Q: What does r²SCAN give for NbMnCo [Cmcm, No. 63]?
A: The maximum spin polarization of the current over all directions is 0.00 %, the maximum altermagnetic spin splitting is 0.00 eV, the average altermagnetic (AM) splitting of opposite-spin bands is 0.000 eV and the E(lowest non-altermagnetic order) − E(lowest altermagnetic order) is -34.6 meV per magnetic atom.

Task: estimate the r2SCAN+U result for MoPO4 [Cmcm, No. 63] (remark: not an altermagnet).
Answer: maximum spin polarization of the current over all directions 0.00 %, maximum altermagnetic spin splitting 0.00 eV and average altermagnetic (AM) splitting of opposite-spin bands 0.000 eV